We ran r2SCAN on CeAgOTe (No. 129) and found that its electron effective mass m* is 4.10 mₑ.
We ran r2SCAN on SrPdF<sub>6</sub> (No. 166) (remark: doubtful) and found that its electron effective mass m* is 1.55 mₑ.